r2SCAN+rVV10 gives CdHg3Te4 (P-43m, no. 215) a net magnetic moment per f.u. of 0.00 Bohr magnetons. WC gives AgCoCu2 (P2/m, no. 10) (remark: another spin order may be lower) a total magnetic moment of 1.41 μB per formula unit. HSEsol predicts that D022 Pd3V (remark: other calculations of this phase find no net moment) has a total spin moment of 1.17 μB per formula unit. HISS predicts that Sc6Co3NiZn2 (I4mm) (remark: another spin order may be lower) has a magnetic moment per formula unit of 2.28 μB. r2SCAN gives Al2CaS4 (Fddd, no. 70) a total moment μ_tot of 0.00 μB per formula unit. r2SCAN+rVV10 predicts that Rb2CaF4 (I4/mmm) has a total magnetic moment of 0.00 μB/formula unit. r2SCAN gives AcCuGe (P63/mmc, no. 194) a net magnetic moment per f.u. of 0.00 Bohr magnetons. r2SCAN gives CeMnNiGe2 (I-4m2) (remark: another spin order may be lower) a magnetic moment of 4.88 μB per formula unit. r2SCAN predicts that Al2Hf3MnV6 (P3m1, no. 156) (remark: the magnetic order is undecided) has a magnetic moment per formula unit of 0.28 μB. PBEsol gives Mn4Ni4PdPt (P4/m, no. 83) (remark: another spin order may be lower) a total spin moment of 16.8 μB/formula unit. PBE gives Al8LuV4 (I4/mmm, no. 139) a total moment μ_tot of 0.00 μB per formula unit. r2SCAN predicts that Ni2SnTm (P63/mmc, no. 194) (remark: 4f moments left out) has a net moment per formula unit of 0.00 μB.